Ti8C3ON3 (space group No. 166) was studied in r2SCAN, where its carbon electric field gradient (V_zz) equals 0.25 ×10²¹ V/m², its C-site field-gradient asymmetry parameter equals 0.56, its oxygen electric field gradient (V_zz) equals 0.59 ×10²¹ V/m², its O-site field-gradient asymmetry parameter equals 0.00, its absolute value of the nuclear quadrupole coupling constant of oxygen equals 0.363 MHz and its highest O NQR frequency equals 0.109 MHz.